First-principles data

C2H6CuISe (space group P2_1/c) / HSE06 / calculated Eg (monolayer) 4.07 eV
NaCl·2H2O (space group P21/c) / r2SCAN+rVV10 / calculated Eg (monolayer) 5.18 eV
AlCl3 (space group C2/m) / HSE06 / calculated Eg (monolayer) 7.08 eV
Ba(NH3)2(BH4)2 (space group Pnc2) / HSE06 / calculated Eg (monolayer) 6.58 eV